Simulation summary

ordered AlP<sub>0.5</sub>Sb<sub>0.5</sub> (P-4m2, tetragonal), at 1 gigapascals by PBE+D3 => theoretical band gap 0.61 eV